First-principles data

With r²SCAN, we obtain for MgNiSi in Cmcm a cell volume (Z = 8) of 319.7 Å³.